LaAg$_7$Zn$_5$ (space group Imm2, no. 44) | r²SCAN | avg. Bader vol. (La) 21.9 Å³ | avg. Bader vol. (Ag) 19.0 Å³ | avg. Bader vol. (Zn) 14.5 Å³
KSb$_2$Se$_4$ (space group P$\bar{1}$, no. 2) | r2SCAN+rVV10 shifted to the HSE06 gap | static refractive index n(0) 3.14 | high-frequency relative permittivity 9.85 | real refractive index (589 nm) 4.09 | birefringence Δn at long wavelengths 0.504 | double refraction for 589 nm light 1.097 | direct absorption onset at α = 1 μm⁻¹ 2.01 eV
Cu$_2$CdGeSe$_2$S$_2$ (space group C2, no. 5), Ge-site Sb (Sb$_\text{Ge}$), in the growth that favours it most | r2SCAN with HSE06 band edges | formation energy at the VBM for charge state +1 0.62 eV | formation energy at the VBM for charge state 0 1.42 eV | formation energy at the VBM for charge state -1 2.58 eV
PdS$_2$ (space group Pbca, no. 61) | HSE | computed bandgap energy 1.22 eV
Ba$_3$P$_2$Se$_8$ (space group R$\bar{3}$m, no. 166) | GGA-PBEsol (remark: without LO-TO splitting) | highest Γ-point phonon frequency 437 cm-1
MoNiP (space group P-62m) | r²SCAN | ρ (I ∥ a) at 300 K 95 μΩ-cm | resistivity parallel to c at 300 K 96 μΩ-cm
Bi$_2$OS$_2$ (space group P4/nmm, no. 129), at 300 K | r2SCAN+rVV10 | median free path ℓ of the phonons that carry heat 9.2 nm | median phonon group velocity (heat-carrying modes) 2.0 km/s | τ$_{median}$ of heat-conducting phonons 4.4 ps
Ga2Al3As4Sb (space group Imm2), (010) surface, 8.2 Å film | r2SCAN-L | surface IP 4.99 eV
V6Fe7 (space group R-3m) | r²SCAN | computed bandgap energy 0.00 eV
Ho$_{10}$Tl$_3$Bi$_3$ (space group P$\bar{6}$2m, no. 189) | r2SCAN+rVV10 (remark: 4f moments left out; the magnetic order is undecided) | magnetic moment 0.06 Bohr magnetons per atom
Sc$_3$IrO$_6$ (space group R$\bar{3}$, no. 148), (0001) surface plane | r²SCAN | surface energy γ 1.43 J/m2
Zn3Ti2O7 (space group Cmc21) | r²SCAN | EFG tensor eigenvalue V$_{zz}$ for Ti 2.45 ×10²¹ V/m² | asymmetry parameter of the electric field gradient at Ti 0.39 | magnitude of C$_Q$(Ti) 14.6 MHz | highest-frequency Ti NQR line 3.09 MHz